Calculated properties

r²SCAN+rVV10 gives FrAcPo₂ (R3̄m) a net magnetic moment of 0.00 μB per atom.
r²SCAN+U predicts that SrHoCuFeO₅ (P4mm) (remark: 4f moments left out) has a net magnetic moment of 0.00 μB per atom.
r²SCAN+rVV10 predicts that CaHgO₂ (R3̄m) has a net magnetic moment of 0.00 μB per atom.
HSE06 gives CoRuNi16 (C2/m) (on the lattice of CoRuCu16) a net magnetic moment of 0.95 μB per atom.
r²SCAN+rVV10 predicts that TaMnFe₂OsGe (Cmc2₁) has a net magnetic moment of 1.38 μB per atom.
r²SCAN gives Na₂MnTiSe₄ (P2/m) a net magnetic moment of 0.62 μB per atom.
HSEsol gives Pb₁₅SnTe₁₆ (Im3̄m) a net magnetic moment of 0.00 μB per atom.
r²SCAN+rVV10 predicts that K₆O₂Se (P3̄1m) has a net magnetic moment of 0.00 μB per atom.
r²SCAN gives LiNb₁₀O₁₈ (P2₁/c) a net magnetic moment of 0.00 μB per atom.
r²SCAN+rVV10 gives Cr₂Ga (P3̄m1) a net magnetic moment of 0.00 μB per atom.
r²SCAN gives MnFe₂Al₄ (R3̄m) a net magnetic moment of 0.87 μB per atom.
HSE06+D3 gives Be(OH)2 (P212121) a net magnetic moment of 0.00 μB per atom.